Within rev-vdW-DF2, Au2AlP3S12 [No. 111] is found to have an interchain Eb of 79 meV/Å and an energy of the isolated chain relative to the most stable bulk phase of 112 meV/Å.